compound, symmetry, theory, remark, D(E) averaged from about 0.2 eV below to about 0.2 eV above EF [states/eV per atom]
AgBiO3 (silver bismuthate), "R-3, rhombohedral", DFT (PBE), doubtful, 0.230